When FeCoMn2B4 (Pm) is calculated with LDA, the cell volume (Z = 1) is 61.05 Å³.

When In₂Cu₂SSe₃ (P1, No. 1) is calculated with GGA-PBEsol, the volume of the conventional unit cell is 370.0 Å³, the number of formula units Z is 2 and the volume per atom is 23.12 Å³.

When GaTi₃ (Pm-3n, No. 223) is calculated with AM05, the conventional cell volume is 125.5 Å³, the number of atoms in the cell is 8 and the volume per atom is 15.69 Å³.

We ran MACE-MPA-0 (machine-learned potential) on Sr₂K₅Sb₃ (I4/mmm, No. 139) and found that its unit cell volume is 837.3 Å³, its number of atoms in the cell is 20 and its volume per atom is 41.86 Å³.

We ran GGA-PBE on MoSnS₄ (Imma, No. 74) and found that its unit cell volume is 559.2 Å³, its number of atoms in the cell is 24 and its volume per atom is 23.30 Å³.

We ran GGA-PBE on PbGe2S3 (P-3m1) and found that its volume of the unit cell is 133.6 Å³ and its number of atoms in the cell is 6.

We ran GGA-PBEsol on TiFeO3 (R3c) and found that its unit cell volume (hexagonal axes, 30 atoms) is 303.2 Å³ and its volume per atom is 10.11 Å³.

When CrWP₂ (P6₃/mmc, No. 194) is calculated with r²SCAN, the cell volume V (Z = 2) is 115.1 Å³.

We ran LDA on Al₂Cu₃La (P6/mmm, No. 191) and found that its unit cell volume is 95.34 Å³ and its number of atoms in the cell is 6.

When Fr2GeCl4 (I4/mmm) is calculated with GGA-PBEsol, the cell volume V is 475.6 Å³ and the number of formula units Z is 2.

When FeScC₂ (P6₃/mmc, No. 194) is calculated with GGA-PBEsol, the volume of the unit cell is 79.52 Å³ and the number of formula units Z is 2.

We ran LDA on lithium nitrate (R-3c, No. 167) and found that its cell volume V (hexagonal axes) is 261.3 Å³, its number of atoms in the cell is 30 and its volume per atom is 8.709 Å³.

When reidite (zirconium silicate) is calculated with GGA-PBEsol, the unit-cell volume is 235.0 Å³ and the number of atoms in the cell is 24.

We ran WC on BiCoTi (F-43m, No. 216) and found that its unit cell volume (Z = 4) is 211.4 Å³.

We ran r²SCAN on Bi₂PdCs₂ (Cmcm, No. 63) and found that its volume of the unit cell is 837.7 Å³ and its number of formula units Z is 4.

When BST50 (Amm2, No. 38) is calculated with rigid-ion Morse (force field) (remark: doubtful), the unit cell volume (20 atoms) is 249.0 Å³.

We ran HSE on TaRb₂Cl₃F (Immm, No. 71) and found that its cell volume V is 353.8 Å³ and its number of atoms in the cell is 14.

When InB₂ (P6/mmm, No. 191) is calculated with GGA-PBEsol, the unit cell volume is 34.56 Å³, the number of formula units Z is 1 and the volume per atom is 11.52 Å³.

When Al₄Fe (C2/c, No. 15) is calculated with r²SCAN, the unit cell volume (Z = 12) is 1019 Å³.

When perovskite gadolinium manganite is calculated with BEEF-vdW, the conventional cell volume (20 atoms) is 242.2 Å³ and the volume per atom is 12.11 Å³.

When AgRe (Pm-3m, No. 221) is calculated with r²SCAN+rVV10, the unit-cell volume (Z = 1) is 30.80 Å³.

We ran HSE on Al₄PbBaS₈ (P422, No. 89) and found that its volume of the unit cell (14 atoms) is 342.2 Å³ and its volume per atom is 24.45 Å³.

We ran HISS on CuPdCs₂Cl₆ (I4/mmm, No. 139) and found that its cell volume V (Z = 2) is 528.8 Å³.

We ran r²SCAN on ZnH₂O (P3m1, No. 156) and found that its unit cell volume is 40.48 Å³ and its number of atoms in the cell is 4.

When In₂Ba₂Ge (C2/m, No. 12) is calculated with r²SCAN, the unit cell volume is 707.4 Å³ and the number of atoms in the cell is 20.

When HgZnMg₂STe₃ (Pmm2, No. 25) is calculated with r²SCAN, the unit-cell volume is 238.5 Å³, the number of formula units Z is 1 and the volume per atom is 29.82 Å³.

When CuPt₂Co (Pmmm, No. 47) is calculated with r²SCAN, the unit cell volume is 53.84 Å³, the number of formula units Z is 1 and the volume per atom is 13.46 Å³.

When MoBi₂O₆ (C2, No. 5) is calculated with r²SCAN+D4, the volume of the unit cell is 535.3 Å³ and the number of formula units Z is 4.

When VLiCs₂O₄ (Cmc2₁, No. 36) is calculated with r²SCAN+rVV10, the volume of the unit cell is 588.2 Å³ and the number of atoms in the cell is 32.

We ran r²SCAN+U on VMnO₄ (Imma, No. 74) and found that its conventional cell volume is 253.2 Å³ and its number of atoms in the cell is 24.

We ran r²SCAN on Pt4Ge (P-4m2) and found that its volume of the conventional unit cell is 79.45 Å³ and its number of atoms in the cell is 5.

We ran AM05 on Zn₃SeTe₂ (P3m1, No. 156) and found that its unit cell volume (Z = 1) is 158.0 Å³ and its volume per atom is 26.33 Å³.